First-principles data

formula	space group	system	method	result
Cs2SiF6	Fm-3m	-	DFT-LDA	CBM effective mass 0.50 m_0
Ga2Pt3Ni3	Pmmm, orthorhombic	-	r2SCAN meta-GGA	elastic tensor component C44 108 GPa; elastic tensor component C55 99.6 GPa; elastic tensor component C66 127 GPa
RbMg4Sb3	R-3m	In substituting for Mg (4-fold site), 1 in 16	HSE06 hybrid DFT	calculated electronic gap between occupied and empty levels 0.000 eV
Ti2Sr2O5	C2/m, monoclinic	-	r²SCAN+U	magnetization M 0.00 μB per atom